{"formula": "NaAmSe2", "sg": "R-3m, no. 166", "xc": "r2SCAN+rVV10", "unit cell volume (hexagonal axes, 12 atoms) [Å³]": 314.3, "volume per atom [Å³]": 26.19}
{"formula": "NiW", "sg": "P4/mmm, no. 123", "xc": "SevenNet-0 (machine-learned potential)", "volume of the unit cell (Z = 1) [Å³]": 26.87}